compound; space group; case; functional; result; expt.
KHgCd; Imm2; -; r2SCAN meta-GGA; "density 6.27 g/cm³; cohesive energy of the solid 0.99 eV atom⁻¹; total density of states (TDOS) at EF 0.54 per eV per atom"; -
MnCrF6; P-1; -; r2SCAN+U+rVV10; density 4.00 g/cm³; -
NaGaI3Br; P21/c; -; r2SCAN+rVV10; "density 4.07 g/cm³; signed distance to the hull of all other phases (positive above) 5 meV per atom; cohesive energy of the solid 2.63 eV atom⁻¹"; -
sodium orthothioborate (Na3BS3); C2/c; -; r2SCAN meta-GGA; "density 2.04 g/cm³; signed distance to the hull of all other phases (positive above) -64 meV per atom; cohesive energy of the solid 3.74 eV atom⁻¹"; -
SrCu2Sb2; P4/nmm; -; r2SCAN meta-GGA; "density 6.79 g/cm³; signed distance to the hull of all other phases (positive above) -2 meV per atom; cohesive energy of the solid 3.44 eV atom⁻¹; total density of states (TDOS) at EF 0.29 per eV per atom"; -
Pb2NiMnO6; R3; -; r2SCAN+U; "density 8.72 g/cm³; signed distance to the hull of all other phases (positive above) 91 meV per atom"; -
FeNiSn; P63/mmc; -; r2SCAN meta-GGA; "density 9.01 g/cm³; signed distance to the hull of all other phases (positive above) 158 meV per atom; cohesive energy of the solid 4.18 eV atom⁻¹; total density of states (TDOS) at EF 0.54 per eV per atom"; -
hydrogen chloride (HCl); P213; -; r2SCAN+D4; "density 1.58 g/cm³; signed distance to the hull of all other phases (positive above) 13 meV per atom"; HCl (solid): density 1.503 g/cm³ (78 K)
SrIr3Be2; P6/mmm; -; r2SCAN meta-GGA; "density 12.76 g/cm³; cohesive energy of the solid 5.56 eV atom⁻¹; total density of states (TDOS) at EF 0.51 per eV per atom"; -
RbGe3As3; Cmc21; -; r2SCAN meta-GGA; "density 4.50 g/cm³; signed distance to the hull of all other phases (positive above) -23 meV per atom; cohesive energy of the solid 3.26 eV atom⁻¹"; -
Li6CS; P4/mmm; -; r2SCAN+rVV10; "density 1.66 g/cm³; signed distance to the hull of all other phases (positive above) 292 meV per atom; cohesive energy of the solid 2.87 eV atom⁻¹"; -
TlC7F; P3; -; r2SCAN+rVV10; "density 4.85 g/cm³; signed distance to the hull of all other phases (positive above) 29 meV per atom; cohesive energy of the solid 6.75 eV atom⁻¹"; -
Li4CaCdO4; P-3m1; -; r2SCAN meta-GGA; "density 3.96 g/cm³; cohesive energy of the solid 4.15 eV atom⁻¹"; -
Ti3SBr7; P3m1; -; r2SCAN+rVV10; "density 4.39 g/cm³; signed distance to the hull of all other phases (positive above) -11 meV per atom; cohesive energy of the solid 4.05 eV atom⁻¹"; -
Rb2AgAsCl6; Fm-3m; -; r2SCAN+rVV10; "density 3.50 g/cm³; signed distance to the hull of all other phases (positive above) 8 meV per atom; cohesive energy of the solid 3.02 eV atom⁻¹"; -
RbMgVO4; R3; -; r2SCAN meta-GGA; "density 2.81 g/cm³; cohesive energy of the solid 5.30 eV atom⁻¹"; -
NaTaSe3; Pnma; no spin; r2SCAN meta-GGA; "density 6.01 g/cm³; cohesive energy of the solid 4.33 eV atom⁻¹"; -
Li5Fe3Si2O10; P1; -; r2SCAN+U; "density 4.04 g/cm³; signed distance to the hull of all other phases (positive above) 106 meV per atom"; -
Sn2Sb12P7; P-3; -; r2SCAN meta-GGA; "density 5.69 g/cm³; signed distance to the hull of all other phases (positive above) 175 meV per atom; cohesive energy of the solid 2.73 eV atom⁻¹; total density of states (TDOS) at EF 0.37 per eV per atom"; -
NaAu2Sb; Fm-3m; -; DFT (PBEsol); "density 11.32 g/cm³; mean NN distance 2.950 Å; lattice parameter a 6.812 Å; ⟨dNN⟩ (Au site, 8-fold coordination) 2.950 Å"; -
LaMoO4Br; Pc; -; r2SCAN meta-GGA; "density 5.37 g/cm³; signed distance to the hull of all other phases (positive above) -36 meV per atom; cohesive energy of the solid 5.87 eV atom⁻¹"; -
Ba5SrO2(CO4)2; C2; -; r2SCAN meta-GGA; "density 5.76 g/cm³; signed distance to the hull of all other phases (positive above) 60 meV per atom; cohesive energy of the solid 5.64 eV atom⁻¹"; -
TlTaS3; Pnma; -; r2SCAN meta-GGA; "density 6.73 g/cm³; signed distance to the hull of all other phases (positive above) -26 meV per atom; cohesive energy of the solid 4.74 eV atom⁻¹"; -
LiCaC2N; P1; -; r2SCAN meta-GGA; "density 2.29 g/cm³; cohesive energy of the solid 5.21 eV atom⁻¹"; -